Formula & Symmetry & System & Method & Result \\
\hline
LaCuO2 & P63/mmc & at 600 K & DFT (r2SCAN) & median free path (heat carriers) 42 nm; median speed (heat carriers) 2.8 km/s; median lifetime (heat carriers) 15 ps \\
PtCu2Al2 (11-20) & P3m1 & 4.1 Å film & MACE-MPA-0 (machine-learned potential) & surface energy 1.13 J/m² \\